Computed values

Within r²SCAN, CdAgLaP$_{2}$ in P3m1, trigonal is found to have a m$_{h}$* (harmonic average over directions) of 0.283 mₑ.